Calculated properties

AgAuSn₈ (#21), -2% equibiaxial strain in (100) by DFT (PBEsol) -> min. optical phonon freq. at Γ (imag. as negative) 23.40 cm⁻¹
KMgPCl₆ (#149) by DFT (PBEsol) -> min. optical phonon freq. at Γ (imag. as negative) 55.07 cm⁻¹, relative permittivity ε_r (electronic contribution, averaged over directions) 3.266, orientationally averaged refractive index in the long-wavelength limit 1.807, refractive index difference n_e − n_o -0.185
Ba₂N₂F (#15), (001) biaxial strain, ε_∥ = +2%, ε_⊥ = 0 by DFT (PBEsol) -> min. optical phonon freq. at Γ (imag. as negative) 53.48 cm⁻¹
Cu₂Al (#12) by DFT (r2SCAN) -> min. optical phonon freq. at Γ (imag. as negative) 101.1 cm⁻¹
Li₂BaCdSb₂ (#12) by PET-OMAD-S+D3(BJ) (machine-learned potential) -> min. optical phonon freq. at Γ (imag. as negative) 71.21 cm⁻¹
SrCa₂Bi₂ (#164) by PET-OMat-S+D3(BJ) (machine-learned potential) -> min. optical phonon freq. at Γ (imag. as negative) 56.78 cm⁻¹, average lattice thermal conductivity at 300 K 2.543 W m⁻¹ K⁻¹, lattice contribution to the thermal conductivity normal to the c axis at 300 K 2.485 W m⁻¹ K⁻¹, c-axis κ_lat at 300 K 2.659 W m⁻¹ K⁻¹, direction-averaged lattice contribution to the thermal conductivity at 300 K with every element isotopically pure 2.550 W m⁻¹ K⁻¹
Sr2CuZn (R3m), +3.6% uniaxial strain along [11-20] by PET-MAD-S 1.6 (machine-learned potential) -> min. optical phonon freq. at Γ (imag. as negative) 70.33 cm⁻¹
InGaBAlP₄ (#6) by DFT (PBEsol) -> min. optical phonon freq. at Γ (imag. as negative) 57.82 cm⁻¹
LaTi2BiO6 (I4mm) by PET-OMat-S (machine-learned potential) -> min. optical phonon freq. at Γ (imag. as negative) -50.11 cm⁻¹
ordered Mg₀.₅Hg₀.₂₅Zn₀.₂₅S (#156) by r2SCAN+D3(BJ) -> min. optical phonon freq. at Γ (imag. as negative) 27.10 cm⁻¹, relative permittivity ε_r (electronic contribution, averaged over directions) 5.047, orientationally averaged refractive index in the long-wavelength limit 2.247
infinite-layer LaNiO₂, -3% equibiaxial strain in (100) by DFT (PBEsol) -> min. optical phonon freq. at Γ (imag. as negative) 113.1 cm⁻¹
Zn₆S₄SeTe (#156) by PET-OMat-S (machine-learned potential) -> min. optical phonon freq. at Γ (imag. as negative) 32.76 cm⁻¹, average lattice thermal conductivity at 300 K 7.053 W m⁻¹ K⁻¹, lattice contribution to the thermal conductivity normal to the c axis at 300 K 8.023 W m⁻¹ K⁻¹, c-axis κ_lat at 300 K 5.114 W m⁻¹ K⁻¹, direction-averaged lattice contribution to the thermal conductivity at 300 K with every element isotopically pure 7.303 W m⁻¹ K⁻¹
Ta₃Cu₂ (#139), same cell size and shape as V₃Cu₂ by DFT (r2SCAN) -> min. optical phonon freq. at Γ (imag. as negative) 130.8 cm⁻¹
PdNiAuIn (Pmmm), -3% biaxial strain in the (001) plane, other dimensions held by SevenNet-0 (machine-learned potential) (remark: doubtful: it relaxed to a cell whose proportions differ from the given one's by over 8%) -> min. optical phonon freq. at Γ (imag. as negative) 58.38 cm⁻¹
PdIn (Pm-3m), +2.25% uniaxial strain along [111] by DFT (PBEsol) -> min. optical phonon freq. at Γ (imag. as negative) 125.2 cm⁻¹
rutile-type ZrO₂ by DFT (PBEsol) -> min. optical phonon freq. at Γ (imag. as negative) 112.3 cm⁻¹